Simulation summary

| Crystal | Space group | Method | Result |
|---|---|---|---|
| AlGe₃Ti₂ | Amm2 | DFT (r2SCAN) | root-mean-square Fermi speed ⟨v_F²⟩^(1/2) 4.40 10⁵ m/s |
| Au₃Mg | P6₃/mmc | DFT (r2SCAN) | root-mean-square Fermi speed ⟨v_F²⟩^(1/2) 11.51 10⁵ m/s; plasma frequency for light polarized along a 6.90 eV; b-axis plasma energy ħω_p 6.90 eV; plasma frequency ωp along c 8.10 eV |